DFT results

Measurements on ZnIn2Te4 (I-4) find a band gap of 1.4 eV (indirect, photoconductivity). At the QSGW with the vertex level, ZnIn2Te4 in No. 82 (r2SCAN+rVV10 optimized structure) shows a theoretical band gap of 2.0 eV.